First-principles data

* CsRbBi [R3m]: r²SCAN+rVV10 avg. Bader charge (Cs) 0.62 e, avg. Bader charge (Rb) 0.70 e, avg. Bader charge (Bi) -1.33 e
* Ba4ZrTi3O12 [I4mm]: r²SCAN avg. Bader charge (Ba) 1.58 e, avg. Bader charge (Zr) 2.61 e, avg. Bader charge (Ti) 2.31 e, avg. Bader charge (O) -1.32 e
* Y4CN [Imma]: r²SCAN avg. Bader charge (Y) 1.43 e, avg. Bader charge (C) -2.43 e, avg. Bader charge (N) -2.07 e
* Ag5ZnAl [Cmcm]: r²SCAN avg. Bader charge (Ag) -0.32 e, avg. Bader charge (Zn) 0.32 e, avg. Bader charge (Al) 1.27 e
* LaGaTe2 [R-3m]: r²SCAN+rVV10 avg. Bader charge (La) 1.70 e, avg. Bader charge (Ga) 0.46 e, avg. Bader charge (Te) -1.08 e
* Pd5CuAu6 [Immm]: r²SCAN avg. Bader charge (Pd) 0.05 e, avg. Bader charge (Cu) 0.42 e, avg. Bader charge (Au) -0.11 e
* NiPdPtGa [F-43m]: r²SCAN avg. Bader charge (Ni) 0.29 e, avg. Bader charge (Pd) -0.30 e, avg. Bader charge (Pt) -0.79 e, avg. Bader charge (Ga) 0.80 e
* ZrRhGa [P-62m]: r²SCAN avg. Bader charge (Zr) 1.63 e, avg. Bader charge (Rh) -1.49 e, avg. Bader charge (Ga) -0.14 e
* Co3Ni2Ir3 [C2/m]: r²SCAN avg. Bader charge (Co) 0.42 e, avg. Bader charge (Ni) 0.12 e, avg. Bader charge (Ir) -0.50 e
* Zn2Ga3Al [P21/m]: r²SCAN avg. Bader charge (Zn) -0.08 e, avg. Bader charge (Ga) -0.27 e, avg. Bader charge (Al) 0.98 e
* Sc5Mg3 [Cmmm]: r²SCAN avg. Bader charge (Sc) 0.14 e, avg. Bader charge (Mg) -0.23 e
* Hf2ZrNi4As4 [Pm]: r²SCAN avg. Bader charge (Hf) 1.63 e, avg. Bader charge (Zr) 1.64 e, avg. Bader charge (Ni) -0.22 e, avg. Bader charge (As) -1.01 e
* MgZn7Ga12 [R-3]: r²SCAN avg. Bader charge (Mg) 1.55 e, avg. Bader charge (Zn) -0.03 e, avg. Bader charge (Ga) -0.11 e
* YHfCu2Sn2 [P-3m1]: r²SCAN avg. Bader charge (Y) 1.61 e, avg. Bader charge (Hf) 1.36 e, avg. Bader charge (Cu) -0.56 e, avg. Bader charge (Sn) -0.93 e
* Co5Zn [C2/m]: r²SCAN avg. Bader charge (Co) -0.02 e, avg. Bader charge (Zn) 0.09 e
* Ti3CrMn4 [P4/mmm]: r²SCAN avg. Bader charge (Ti) 1.09 e, avg. Bader charge (Cr) 0.17 e, avg. Bader charge (Mn) -0.86 e
* LaMg4Pt [Pmma]: r²SCAN avg. Bader charge (La) 1.09 e, avg. Bader charge (Mg) 0.80 e, avg. Bader charge (Pt) -4.31 e
* HfTiGe [I4/mmm]: r²SCAN avg. Bader charge (Hf) 1.28 e, avg. Bader charge (Ti) 0.77 e, avg. Bader charge (Ge) -2.05 e
* C13H14FNO2S2Si [P-1]: r²SCAN+rVV10 avg. Bader charge (N) -1.23 e, avg. Bader charge (Si) 2.96 e, avg. Bader charge (O) -1.36 e, avg. Bader charge (S) 1.52 e
* ScSnTe [P4/nmm]: r²SCAN+rVV10 avg. Bader charge (Sc) 1.58 e, avg. Bader charge (Sn) -0.47 e, avg. Bader charge (Te) -1.11 e
* Mg2Pt3Ga2 [R-3m]: r²SCAN avg. Bader charge (Mg) 1.59 e, avg. Bader charge (Pt) -1.51 e, avg. Bader charge (Ga) 0.67 e
* Ba2Cu3ZnF14 [C2/c]: r²SCAN avg. Bader charge (Ba) 1.76 e, avg. Bader charge (Cu) 1.65 e, avg. Bader charge (Zn) 1.55 e, avg. Bader charge (F) -0.72 e
* TlScGeCl6 [P312]: r²SCAN+rVV10 avg. Bader charge (Tl) 0.80 e, avg. Bader charge (Sc) 2.01 e, avg. Bader charge (Ge) 1.21 e, avg. Bader charge (Cl) -0.67 e
* Ca2YGaO [P4/mmm]: r²SCAN avg. Bader charge (Ca) 1.29 e, avg. Bader charge (Y) 1.51 e, avg. Bader charge (Ga) -2.54 e, avg. Bader charge (O) -1.56 e